Computed values

According to TM, Zn3CoN (P4/mmm) has a unit-cell volume of 61.66 Å³ and a number of atoms in the cell of 5. At the r²SCAN level, DyAl3 (R-3m) shows a unit-cell volume (hexagonal axes) of 690.1 Å³ and a number of atoms in the cell of 36. According to SevenNet-0 (machine-learned potential), Li3AsO4 (I4/mmm) has a unit-cell volume of 141.2 Å³ and a number of formula units Z of 2. At the r²SCAN level, Pb8Zr7TcO23F (P1) shows a unit-cell volume of 577.6 Å³ and a number of formula units Z of 1. At the GGA-PBE level, rock-salt MnS shows a unit-cell volume (8 atoms) of 135.1 Å³. At the r²SCAN level, TaVMo2 (P4/mmm) shows a unit-cell volume (4 atoms) of 62.04 Å³ and a volume per atom of 15.51 Å³. At the GGA-PBEsol level, AlGa3O4 (C2) shows a unit-cell volume of 212.2 Å³, a number of formula units Z of 2 and a volume per atom of 13.26 Å³. At the r²SCAN level, ErNi4P2 (P42/mnm) shows a unit-cell volume of 175.6 Å³ and a number of atoms in the cell of 14. At the r²SCAN+rVV10 level, Na6SrI8 (Fm-3m) shows a unit-cell volume of 2117 Å³ and a number of atoms in the cell of 60. At the r²SCAN level, LaScSe2 (R3m) shows a unit-cell volume (hexagonal axes) of 293.3 Å³ and a number of formula units Z of 3. According to SG4, Ba3SrGe2S8 (Pm) has a unit-cell volume of 365.3 Å³ and a number of atoms in the cell of 14. At the GFN1-xTB (tight binding) level, ordered AlP0.6As0.4 (I-4m2) shows a unit-cell volume (20 atoms) of 429.8 Å³.